DFT results

At the r2SCAN shifted to the HSE06 gap level, NpBa2O2N2 (I4/mmm, No. 139) shows a static index of refraction (electronic only) of 2.65, a high-frequency dielectric constant ε∞ of 7.05, a 589 nm refractive index of 2.69, an optical anisotropy Δn in the long-wavelength limit of 0.491, a birefringence at a wavelength of 589 nm of 0.352 and a direct optical absorption onset E_onset at 1 μm⁻¹ of 1.55 eV. According to r2SCAN+U+rVV10 shifted to the HSE06 gap, WICl3 (C2/c, No. 15) has a static index of refraction (electronic only) of 2.28, a high-frequency dielectric constant ε∞ of 5.21, a 589 nm refractive index of 2.29, an optical anisotropy Δn in the long-wavelength limit of 0.159, a birefringence at a wavelength of 589 nm of 0.420 and a direct optical absorption onset E_onset at 1 μm⁻¹ of 1.51 eV. According to r2SCAN+rVV10 shifted to the HSE06 gap, Ba5GeSb2 (Pnma) has a static index of refraction (electronic only) of 3.52, a high-frequency dielectric constant ε∞ of 12.4, a 589 nm refractive index of 3.38, an optical anisotropy Δn in the long-wavelength limit of 0.201, a birefringence at a wavelength of 589 nm of 0.543 and a direct optical absorption onset E_onset at 1 μm⁻¹ of 0.94 eV. At the r2SCAN shifted to the HSE06 gap level, CsAg3Ca4F12 (cesium silver calcium fluoride) (Im-3, No. 204) shows a static index of refraction (electronic only) of 1.54, a high-frequency dielectric constant ε∞ of 2.37, a 589 nm refractive index of 1.55, a reciprocal dispersive power of 68, a direct optical absorption onset E_onset at 1 μm⁻¹ of 5.49 eV and a calculated optical absorption onset relative to Eg of 1.01 eV. According to r2SCAN shifted to the HSE06 gap, KCrSnS4 (potassium chromium tin sulfide) (Pm, No. 6) has a static index of refraction (electronic only) of 2.40, a high-frequency dielectric constant ε∞ of 5.77, a 589 nm refractive index of 2.61, an optical anisotropy Δn in the long-wavelength limit of 0.293, a birefringence at a wavelength of 589 nm of 0.432 and a direct optical absorption onset E_onset at 1 μm⁻¹ of 2.64 eV. According to r2SCAN shifted to the HSE06 gap, PaMnH6 (protactinium manganese hydride) (R-3m, No. 166) has a static index of refraction (electronic only) of 3.69, a high-frequency dielectric constant ε∞ of 13.7, a 589 nm refractive index of 4.78, an optical anisotropy Δn in the long-wavelength limit of 0.140, a birefringence at a wavelength of 589 nm of 0.050 and a direct optical absorption onset E_onset at 1 μm⁻¹ of 1.80 eV. According to r2SCAN shifted to the HSE06 gap, Cu2MgP2O8 (C2, No. 5) has a static index of refraction (electronic only) of 1.75, a high-frequency dielectric constant ε∞ of 3.08, a 589 nm refractive index of 1.79, an optical anisotropy Δn in the long-wavelength limit of 0.121, a birefringence at a wavelength of 589 nm of 0.148 and a reciprocal dispersive power of 26. According to r2SCAN shifted to the HSE06 gap, Sr2ZrSnO6 (strontium zirconium tin oxide) (P21/c, No. 14) has a static index of refraction (electronic only) of 1.93, a high-frequency dielectric constant ε∞ of 3.73, a 589 nm refractive index of 1.96, an optical anisotropy Δn in the long-wavelength limit of 0.009, a birefringence at a wavelength of 589 nm of 0.010 and a reciprocal dispersive power of 44.